Calculated properties

DFT-r2SCAN gives monoclinic Zr2TiNi3PdAs4 (Pm) a ΔE_hull of 43 meV atom⁻¹, a cohesive energy of 4.96 eV atom⁻¹, a DOS(E_F) of 0.18 per eV per atom, a bare Sommerfeld coefficient of 4.6 mJ/(mol K²) and a mass density of 7.58 g/cm3.